DFT results

Q: What does r2SCAN meta-GGA give for CaYAu5Ga2 in P4/mmm, tetragonal?
A: The DOS at the Fermi level (SOC included) is 0.41 per eV per atom.